Q: What does r2SCAN+SOC give for Ge2Sn2Si3C in Amm2 (remark: doubtful: the cell and its end members may not have kept one structure)?
A: The energy of mixing from Ge2Si5C and Ge2Sn5C in the Amm2 structure is -2.888 meV/atom.